Simulation summary

According to r2SCAN, YRu3B2 (space group P6/mmm) has an electron-phonon resistivity at 300 K of 37.0 uOhm cm. According to PBEsol, BaSr (space group Pmmn) (remark: doubtful) has an electron-phonon resistivity at 300 K of 112.6 uOhm cm. At the PBEsol with spin–orbit coupling level, ThCu2 (space group P6/mmm) shows an electron-phonon resistivity at 300 K of 31.0 uOhm cm. At the PBEsol level, Nb3Ru4Cu (space group I4/mmm) shows an electron-phonon resistivity at 300 K of 34.3 uOhm cm. At the PBEsol level, Pt2CuIn (space group Pmmm) shows an electron-phonon resistivity at 300 K of 4.1 uOhm cm. According to PBEsol with spin–orbit coupling, ullmannite-type PdSbTe has an electron-phonon resistivity at 300 K of 30.0 uOhm cm. According to r2SCAN, ScTaC2 (space group R-3m) has an electron-phonon resistivity at 300 K of 18.5 uOhm cm. At the PBEsol level, LaRhBN (space group P4/nmm) (remark: doubtful) shows an electron-phonon resistivity at 300 K of 16.8 uOhm cm.